{"formula": "monoclinic Ba2BiSbO6", "xc": "SevenNet-0 (machine-learned potential)", "volume of the conventional unit cell [Å³]": 325.0, "number of formula units Z": 2}
{"formula": "Mo2Te3S", "sg": "Cm", "xc": "rev-vdW-DF2", "volume of the conventional unit cell [Å³]": 567.7, "number of formula units Z": 4, "volume per atom [Å³]": 23.65}
{"formula": "ZrTi3Nb3", "sg": "P2_1/m", "xc": "MACE-MPA-0 (machine-learned potential)", "unit-cell volume (Z = 2) [Å³]": 258.9}
{"formula": "Zn2TaN3", "sg": "Cmc2_1", "xc": "rev-vdW-DF2", "unit cell volume [Å³]": 306.4, "number of atoms in the cell": 24}
{"formula": "Fe2Co5NiPd4", "sg": "Cm", "xc": "PET-OMat-S (machine-learned potential)", "unit cell volume (Z = 2) [Å³]": 304.5, "volume per atom [Å³]": 12.69}
{"formula": "Zr5Mn3", "sg": "P4/mmm", "xc": "LDA", "unit cell volume [Å³]": 131.8, "number of formula units Z": 1}
{"formula": "ReO3-type CaHfF6", "xc": "r2SCAN+rVV10+SOC", "conventional cell volume [Å³]": 609.6, "number of atoms in the cell": 32}
{"formula": "ZrTiGe2Si2", "sg": "C2", "xc": "PBEsol", "cell volume (12 atoms) [Å³]": 190.2, "volume per atom [Å³]": 15.85}
{"formula": "Li3Tl", "sg": "Fm-3m", "xc": "r²SCAN", "unit cell volume (16 atoms) [Å³]": 292.8, "volume per atom [Å³]": 18.30}
{"formula": "Sr5Bi3O12", "sg": "P-1", "xc": "r²SCAN", "cell volume [Å³]": 309.0, "number of atoms in the cell": 20}
{"formula": "Ta3VMn2Os2", "sg": "I4mm", "xc": "r²SCAN", "unit cell volume (16 atoms) [Å³]": 232.3, "volume per atom [Å³]": 14.52}
{"formula": "NiAs-type AlAs", "sg": "P6_3/mmc", "xc": "LDA", "unit cell volume [Å³]": 71.24, "number of formula units Z": 2}